Simulation summary

At the DFT-PBE level, Hg4Te3S (space group P-43m) shows a unit cell volume of 273.0 Å³ and a number of formula units Z of 1.